Calculations on Pm-3m AuZn(110) grown on P4₂/n Hf₃Ge(110) with r²SCAN+rVV10 yield an interface separation energy of 3.82 J m-2, a shortest interatomic distance across the interface of 2.62 Å and a V_CPD of 1.09 eV.
With WC, we obtain for Ga1 Ir1 Li1 Ni1 (F-43m, no. 216) a mean density of states in a window of roughly ±0.4 eV centred on E_F of 0.385 states/eV per atom.
With r²SCAN+rVV10, we obtain for Ag2 Sn3 Te4 (C2/m, no. 12) a G of 21.2 GPa, an E of 53.4 GPa, a Poisson ratio of 0.26, a volumetric mass density of 6.91 g/cm^3, a bulk modulus (K) of 35.5 GPa and a universal anisotropy of 2.6.
Calculations on Mg1 Na2 Sn1 Te4 (P2/m, no. 10) with r2SCAN yield a Sn-site bond length averaged over the 6 nearest neighbours of 2.980 Å.
Calculations on the (001) surface of SnGe (Pmma) (12.3 Å film, hydrogen-capped) with PET-OMat-S (machine-learned potential) yield a surface energy γ relative to the bulk crystal and gas-phase H₂ of 0.682 J m-2.
Calculations on I1 La1 Te1 (Pmmn, no. 59) with r²SCAN+rVV10 yield a La 5d orbital occupancy per atom of 1.8, a La 4f orbital occupancy per atom of 0.2, an occupied La 4f band centre relative to the VBM of -0.79 eV, a Te 5s orbital occupancy per atom of 1.7, an occupied Te 5s band centre relative to the VBM of -9.55 eV and a Te 5p orbital occupancy per atom of 4.6.
Calculations on Nb2AlC on GaAs(110) with r2SCAN yield an interfacial energy of 0.39 J m-2.
Calculations on amorphous Ga8Se92 with r²SCAN+rVV10 (remark: a learned potential made the glass) yield a gravimetric density of 4.280 g/cm^3, an E of 14.394 GPa, a mean coordination of 2.210, a bond length (mean) of 2.375 Å and a formation energy per atom (E_form) of -0.034 eV per atom.
With r2SCAN, we obtain for Ti6Zn2CN (Fm-3m) a shortest Ti–N distance of 2.05 Å, a shortest Ti–C distance of 2.06 Å and a shortest Ti–Zn distance of 2.91 Å.
With PBEsol, we obtain for Ga1 Hf2 Ni1 (P4/mmm, no. 123) (remark: without LO-TO splitting) a highest-frequency Γ mode without LO–TO splitting of 193 cm⁻¹.
Calculations on the (010) surface of CuB6AsSe (Pmna) with r2SCAN yield an electron work function of 5.2 eV.
With vdW-DF3-opt1, we obtain for As1 Ca1 Mg2 P1 (P3m1, no. 156) a lowest optical-branch frequency at the BZ center (negative for an imaginary mode) of 134.7 cm⁻¹.
With r2SCAN, we obtain for YPtIn2 (Cmcm) a reflectance at a wavelength of 450 nm of 52 %, a reflectance at a wavelength of 550 nm of 53 %, a reflectance at a wavelength of 633 nm of 57 % and a reflectance at a wavelength of 650 nm of 57 %.
With r²SCAN and r²SCAN+rVV10, we obtain for Cs3BP2 (C2/c) a highest longitudinal-optic (LO) polar mode frequency of 1169 cm⁻¹.
With r2SCAN, we obtain for an isolated As solute atom in CrSi2-type NbGe₂ (remark: it replaces Ge; with a chemical potential of -0.07 eV for the replaced atom) a solution enthalpy referenced to the pure solute element of -0.11 eV.
With r2SCAN, we obtain for Ca3Al2Sn4 (C2/m) a free-carrier plasma energy without interband screening of 1.65 eV, an unscreened plasma energy (minimum over polarisation directions) of 0.78 eV, a lowest plasmon energy of 12.72 eV, a total solar absorptance of an opaque surface of 47 %, a daylight transmission at 10 nm thickness of 19 % and a spectral width of the hyperbolic regime of 0.00 eV.
Calculations on Bi2 N1 Sr4 (I4/mmm, no. 139) with r²SCAN+rVV10 yield a free-carrier plasma energy without interband screening of 2.15 eV, an unscreened plasma energy (minimum over polarisation directions) of 1.73 eV, a lowest plasmon energy of 1.39 eV, an optical transparency window width ΔE above the plasmon of 0.00 eV, a total solar absorptance of an opaque surface of 70 % and a daylight transmission at 10 nm thickness of 82 %.
Calculations on Cr2 Si2 Yb1 (I4/mmm, no. 139) with r2SCAN yield a fractional change in magnetic moment per fractional change in volume of 0.91 and a bulk modulus (K) of 86.5 GPa.
Calculations on holes in PtIn6Ga2O8 (Fm-3m) with r²SCAN with spin–orbit coupling (remark: The undoped crystal's own electrons and holes change the coefficient by 10 μV/K or more up to 10¹⁸ per cm³ at 600 K and up to 10¹⁹ at 900 K, and the second set's often at heavier doping and lower temperature too. Those values, of which some even have their sign reversed, hang on the gap, and on giving electrons and holes the same relaxation time. r2SCAN usually makes a gap too narrow. HSE06 gives these bands a gap of 1.47 eV; The holes are so heavy that they may hop rather than move in bands, which the calculation assumes) yield a max. power factor/τ (T = 300 K) of 16 ×10¹⁰ W/(m K² s), a max. power factor/τ (T = 600 K) of 17 ×10¹⁰ W/(m K² s) and a max. power factor/τ (T = 900 K) of 17 ×10¹⁰ W/(m K² s).
With r²SCAN+rVV10, we obtain for Bi2 Np1 S6 Tl3 (C2/m, no. 12) an electron effective mass m_e* at 7° to [10−1] of 0.17 m₀, an electron mass parallel to the b-axis of 0.42 m₀ and an electron effective mass m_e* at 12° to [101] of 0.43 m₀.
With HSE06, we obtain for K3 Na1 Se6 U2 (C2/m, no. 12) a computed direct gap E_g^dir of 2.16 eV.
Calculations on Al2 Co9 V1 (P4/mmm, no. 123) with r2SCAN yield an unscreened plasma frequency of 3.30 eV, an rms electron group velocity at E_F of 2.62 ×10⁵ m/s, a resistivity–mean free path product (ρλ) of 14.4 ×10⁻¹⁶ Ω m², a minimum plasma energy ħω_p of 2.26 eV, a maximum plasma frequency of 3.71 eV and a figure of merit ρλ along the optimal transport axis of 11.6 ×10⁻¹⁶ Ω m².
With r²SCAN+U, we obtain for SnV2(P2O7)2 (P1) an E_hull of 0.0 meV/atom, a volumetric mass density of 3.60 g/cm^3 and a formation energy with SOC of -2.433 eV per atom.
Calculations on a self-localized hole in Ge1 Mg1 P2 (I-42d, no. 122) with r2SCAN (remark: no self-trapped carrier was found) yield a polaron binding energy of 0.00 eV.